Computed values

According to r²SCAN+rVV10, Ho4ScO5Br5 (space group No. 130) (remark: 4f moments left out) has a magnetic moment of 0.00 μB/formula unit.